Computed values

Compound & Space group & Functional & Result \\
\hline
hexagonal perovskite Ba₃TmRu₂O₉ & - & DFT (r2SCAN) & mean Bader charge (Ba) 1.61 e; mean Bader charge (Tm) 2.16 e; mean Bader charge (Ru) 1.94 e; mean Bader charge (O) -1.21 e \\
V₄MoCr₃ & Pmmm & DFT (r2SCAN) & mean Bader charge (V) 0.50 e; mean Bader charge (Mo) -0.85 e; mean Bader charge (Cr) -0.39 e \\
Hf₂Rh₂Ag & P4/mbm & DFT (r2SCAN) & mean Bader charge (Hf) 1.67 e; mean Bader charge (Rh) -1.49 e; mean Bader charge (Ag) -0.37 e \\
Zr₈Co₃Pd & C222 & DFT (r2SCAN) & mean Bader charge (Zr) 0.86 e; mean Bader charge (Co) -1.67 e; mean Bader charge (Pd) -1.85 e \\
Na₄Au₂BiSb & Amm2 & r2SCAN+rVV10 & mean Bader charge (Na) 0.81 e; mean Bader charge (Au) -0.71 e; mean Bader charge (Bi) -0.92 e; mean Bader charge (Sb) -0.92 e \\
La₃In₅ & Cmcm & DFT (r2SCAN) & mean Bader charge (La) 1.33 e; mean Bader charge (In) -0.80 e \\
Li₃AmP₂ & P-3m1 & DFT (r2SCAN) & mean Bader charge (Li) 0.85 e; mean Bader charge (Am) 1.44 e; mean Bader charge (P) -2.00 e \\
Bi4SnTe7 & P-3m1 & r2SCAN+rVV10 & mean Bader charge (Bi) 0.76 e; mean Bader charge (Sn) 0.72 e; mean Bader charge (Te) -0.54 e \\
NaAcP₂S₆ & P-1 & DFT (r2SCAN) & mean Bader charge (Na) 0.89 e; mean Bader charge (Ac) 2.13 e; mean Bader charge (P) 1.34 e; mean Bader charge (S) -0.95 e \\
HfPdGa & P6₃/mmc & DFT (r2SCAN) & mean Bader charge (Hf) 1.45 e; mean Bader charge (Pd) -1.21 e; mean Bader charge (Ga) -0.24 e \\
Mg₂PdAu & P4/mmm & DFT (r2SCAN) & mean Bader charge (Mg) 1.60 e; mean Bader charge (Pd) -1.48 e; mean Bader charge (Au) -1.73 e \\
CaZn2N2 & P-3m1 & DFT (r2SCAN) & mean Bader charge (Ca) 1.45 e; mean Bader charge (Zn) 0.93 e; mean Bader charge (N) -1.66 e \\